Computed values

Q: What does PBEsol+DMFT give for V5Al [Cmmm] (on the lattice of Nb5Al)?
A: The γ is 45.246 mJ/(mol K²).

Q: What does r2SCAN+rVV10 give for ReO3F [P2/c]?
A: The isochoric heat capacity C_V at T = 50 K is 19.0 J/(mol K), the isochoric heat capacity C_V at T = 100 K is 41.5 J/(mol K), the isochoric heat capacity C_V at T = 200 K is 73.0 J/(mol K), the isochoric heat capacity C_V at T = 298 K is 90.0 J/(mol K), the isochoric heat capacity C_V at T = 600 K is 112.0 J/(mol K) and the isochoric heat capacity C_V at T = 1000 K is 119.5 J/(mol K).

Task: estimate the PBEsol+DMFT result for Fe2CoAl2Ga2 [Fmmm] (-4.5% biaxial strain in the (001) plane).
Answer: γ 7.252 mJ/(mol K²)

Q: What does PBEsol+DMFT give for RuPd2PtGe2 [P-4m2]?
A: The γ is 10.770 mJ/(mol K²).

Task: estimate the r2SCAN result for MnZr3S6 [Cmc21].
Answer: convex hull distance ΔE_hull 97 meV per atom, cohesive energy 5.40 eV atom⁻¹, DOS(E_F) 0.33 per eV per atom, band value of the electronic specific heat coefficient 7.7 mJ/(mol K²) and density ρ 4.41 g/cc

Task: estimate the r2SCAN result for SrCa2Mg2In2 [R-3m].
Answer: convex hull distance ΔE_hull 30 meV per atom, cohesive energy 2.39 eV atom⁻¹, DOS(E_F) 0.25 per eV per atom, band value of the electronic specific heat coefficient 4.06 mJ/(mol K²) and density ρ 3.38 g/cc

Task: estimate the r2SCAN result for Ca6RhAg5 [Cmmm].
Answer: convex hull distance ΔE_hull 32 meV per atom, cohesive energy 2.98 eV atom⁻¹, DOS(E_F) 0.58 per eV per atom, band value of the electronic specific heat coefficient 16.6 mJ/(mol K²) and density ρ 5.10 g/cc

Q: What does PBEsol+DMFT at 600 K with a fixed double counting give for Ti6Fe24AlSi17 [Immm] (double counting: fixed, bands: pbesol, kelvin: 600)?
A: The DMFT magnetic-ion character of the band-edge states (lesser of the two edge values, 0 if there is no gap or a broad band defines it) is 0.00 % and the electronic heat capacity coefficient by DMFT is 10 mJ/(mol K²).

Task: estimate the r2SCAN result for La2Mg4RuPt [Amm2].
Answer: convex hull distance ΔE_hull 18 meV per atom, cohesive energy 3.80 eV atom⁻¹, DOS(E_F) 0.64 per eV per atom, band value of the electronic specific heat coefficient 12.00 mJ/(mol K²), density ρ 5.95 g/cc and formation energy per atom including spin-orbit coupling -0.456 eV atom⁻¹

Q: What does r2SCAN+rVV10 give for C6ON2S4F [Cmc21]?
A: The vibrational entropy S_vib at T = 50 K is 29 J/(mol K), the vibrational entropy S_vib at T = 100 K is 76 J/(mol K), the vibrational entropy S_vib at T = 200 K is 158 J/(mol K), the vibrational entropy S_vib at T = 298 K is 230 J/(mol K), the vibrational entropy S_vib at T = 600 K is 400 J/(mol K) and the vibrational entropy S_vib at T = 1000 K is 556 J/(mol K).

Q: What does PBEsol+DMFT give for RuAl2 [I4/mmm]?
A: The γ is 0.669 mJ/(mol K²).

Q: What does r2SCAN+rVV10 give for Zr21.7Ti11.7O66.7 glass (remark: a learned potential made the glass)?
A: The vibrational entropy at 300 K is 2.16 k_B per atom and the zero-point energy is 70.8 meV per atom.